Formula, Space group, System, Method, Remark, Result
Sr2PtAu, P4/mmm, -, HSE06, -, lowest optical phonon at the zone centre (negative if imaginary) 55.48 cm⁻¹
AuAgF6, #148, -, HLE17, -, onset of strong absorption (10 per μm) 0.604 eV; reflectance at 589 nm 46.05 %; refractive index at 589 nm 1.114; extinction coefficient at 589 nm 1.947; refractive index at 193 nm 0.653; extinction coefficient at 193 nm 0.037
Ca3Rh2Zn9, #71, -, r2SCAN, -, states at the Fermi level per eV per atom of its element (Ca 3d) 0.49; states at the Fermi level per eV per atom of its element (Rh 4d) 0.55; states at the Fermi level per eV per atom of its element (Zn 3d) 0.008
HgBeTe2, #122, -, r²SCAN+SOC, -, "undoped conductivity over relaxation time (a, 600 K) 7.1e-05 ×10¹⁸ per Ω m s; undoped conductivity over relaxation time (a, 900 K) 0.0070 ×10¹⁸ per Ω m s; undoped conductivity over relaxation time (c, 600 K) 3.2e-05 ×10¹⁸ per Ω m s; undoped conductivity over relaxation time (c, 900 K) 0.0032 ×10¹⁸ per Ω m s"
Ce2InS5, #55, -, r2SCAN, -, nearest neighbours (In–S) 2.60 Å; nearest neighbours (Ce–S) 2.83 Å
SrTi2O5, C2, -, r2SCAN, -, mean Bader basin volume (Sr) 16.6 Å³; mean Bader basin volume (Ti) 7.0 Å³; mean Bader basin volume (O) 13.4 Å³
In4AsP3, Amm2, electrons, r²SCAN+SOC, -, highest power factor over relaxation time (300 K) 0.95 ×10¹⁰ W/(m K² s); highest power factor over relaxation time (600 K) 2.6 ×10¹⁰ W/(m K² s); highest power factor over relaxation time (900 K) 5.0 ×10¹⁰ W/(m K² s)
CuAlTe2, #122, uniaxial strain ∥ [100]: -1.6%, r2SCAN, -, volume 27.3 Å³ per atom
AuTa2S4, Imm2, -, r2SCAN, -, permittivity at 633 nm (ε1) 8.5; permittivity at 633 nm (ε2) 6.5
Na6HgCl8, Fm-3m, -, r2SCAN, -, mean Bader charge (Na) 0.88 e; mean Bader charge (Hg) 0.93 e; mean Bader charge (Cl) -0.78 e
FeTi3Sb2(PO4)6, #146, -, r²SCAN+U, -, formation energy -2.48 eV per atom
Ti2Pd2Cu3, #12, -, r2SCAN, -, permittivity at 633 nm (ε1) 7.2; permittivity at 633 nm (ε2) 22
film of rhombohedral RbNdS2(0001) on rhombohedral molybdenum disulfide (0001), -, -, r²SCAN+rVV10, -, work of separation 0.26 J/m²; shortest distance across 3.48 Å; interface dipole -2.43 eV
"P-1 Bi4O7(100) on P-3m1 MgBr2(0001), fit 2", -, -, r²SCAN+rVV10 with HSE06 band edges, -, valence offset (film less substrate) 1.25 eV; conduction offset (film less substrate) -2.12 eV
Ga(SO4)F, #15, -, r²SCAN shifted to the HSE06 gap, -, refractive index at 589 nm (at 53° from a) 1.63; refractive index at 589 nm (along b) 1.64; refractive index at 589 nm (at 23° from c) 1.64
melt-quenched amorphous Si0.57Sr0.22Zr0.15Al0.06O1.75, -, -, r²SCAN with HSE06's shift, a learned potential made the glass, calculated Tauc gap 5.907 eV; refractive index at 633 nm 1.649